Calculated properties

We ran r2SCAN meta-GGA on GaCa3As3 (space group Pnma) and found that its field gradient Vzz (Ga) is 1.30 ×10²¹ V/m², its field gradient's asymmetry (Ga) is 0.81, its quadrupole coupling size (Ga) is 5.39 MHz and its highest NQR line (Ga) is 2.98 MHz. When TiNiP2 (space group Pnma) is calculated with r2SCAN meta-GGA, the field gradient Vzz (Ti) is -1.02 ×10²¹ V/m², the field gradient's asymmetry (Ti) is 0.97, the quadrupole coupling size (Ti) is 6.08 MHz, the highest NQR line (Ti) is 1.17 MHz, the field gradient Vzz (Ni) is 2.75 ×10²¹ V/m² and the field gradient's asymmetry (Ni) is 0.89.